DFT results

Ca2CoNi3 (No. 194); DFT-r2SCAN; crystallographic density D_x: 5.62 g/cm^3; formation energy with respect to competing phases: 80 meV atom⁻¹; crystal binding energy relative to isolated atoms: 3.83 eV per atom; D(E_F): 0.81 per eV per atom